Computed values

* Pt2Ni2AgRu3 [Amm2, #38]: HSE06 (remark: doubtful: it includes the strain energy of another functional's geometry) total-energy difference E − E(ordered I4mm) -78.69 meV per atom
* ordered Ba0.5Sr0.5Ca2PBi [P4mm, #99], P4mm configuration, 100% heteroatomic pairs: HSE06 total-energy difference E − E(ordered I4mm) 3.767 meV per atom